GaCsSe2 (space group C2/c, monoclinic) by r2SCAN => unit-cell volume (Z = 4) 559.7 Å³
InYSe3 (space group R3m, rhombohedral) by r2SCAN+D3(BJ) => unit-cell volume (hexagonal axes) 429.3 Å³, number of atoms in the cell 15